First-principles data

At the LDA level, AlInN2 in R3m shows a conventional cell volume (hexagonal axes, 12 atoms) of 151.4 Å³. According to MACE-MPA-0 (machine-learned potential), Ni2YSiP in I4mm has a conventional cell volume (10 atoms) of 146.6 Å³.